Within r²SCAN, K3ZnPH2 (R3m) is found to have a magnetic moment per formula unit of 0.00 μB.
NiAs-type CrSb was studied in LDA (remark: other calculations of this phase find no net moment), where its total magnetic moment per formula unit equals 2.67 μB.
Within r²SCAN, Li14MgF16 (I4/mmm) is found to have a total spin moment of 0.00 μB per formula unit.
CrTa2SeS5 (Cm) was studied in r2SCAN+rVV10, where its net moment equals 2.00 μB/formula unit.
Li14Ba8Sr9H48 (Fm-3m) was studied in r²SCAN, where its magnetic moment equals 0.00 μB per formula unit.
Within r2SCAN+U, Sr4CuFe3O12 (Im-3m) is found to have a net moment of 10.55 μB/formula unit.
VPt3 (P63/mmc) was studied in vdW-DF-cx (remark: other calculations of this phase find no net moment), where its magnetic moment equals 0.57 μB/formula unit.
Within r2SCAN+D4, TiTe2 (R-3m) is found to have a magnetic moment per formula unit of 0.00 μB.